{"formula": "HgS2", "sg": "Pa-3", "xc": "r2SCAN", "net magnetic moment [μB per formula unit]": 0.00}
{"formula": "Ti₃NbIr₂", "sg": "P4/mmm", "xc": "r2SCAN", "net magnetic moment [μB per formula unit]": 0.00}
{"formula": "SrPb3S4", "sg": "R-3m", "xc": "HSE06", "net magnetic moment [μB per formula unit]": 0.00}
{"formula": "Li₆Fe₅CoO₁₂", "sg": "C2/m", "xc": "PBE+U", "remark": "another spin order may be lower", "net magnetic moment [μB per formula unit]": 4.99}
{"formula": "Sr₂Mn₂O₅", "sg": "Pbam", "xc": "r²SCAN+U+rVV10", "net magnetic moment [μB per formula unit]": 0.00}
{"formula": "MnZn₆", "sg": "Cmmm", "xc": "WC", "remark": "another spin order may be lower", "net magnetic moment [μB per formula unit]": 2.57}
{"formula": "PtCo₇", "sg": "P6̄m2", "xc": "r2SCAN", "net magnetic moment [μB per formula unit]": 12.93}
{"formula": "Ca₉Bi₂Te₆", "sg": "Cmc2₁", "xc": "r²SCAN+rVV10", "net magnetic moment [μB per formula unit]": 0.00}